{"formula": "Mg3CdO4 (magnesium cadmium oxide)", "sg": "Pmmm", "case": "at T = 600 K", "xc": "DFT (r2SCAN)", "cubic anharmonicity of the forces at classical thermal amplitudes as a percentage of the harmonic term": 20, "percentage share of four-phonon interactions in the scattering of heat-conducting phonons": 18, "percentage contribution of tunneling to thermal conductivity": 18}
{"formula": "CsHoZnTe3 (cesium holmium zinc telluride)", "sg": "Cmcm", "case": "at T = 300 K", "xc": "r²SCAN+rVV10", "cubic anharmonicity of the forces at classical thermal amplitudes as a percentage of the harmonic term": 22, "percentage share of four-phonon interactions in the scattering of heat-conducting phonons": 11, "percentage contribution of tunneling to thermal conductivity": 6}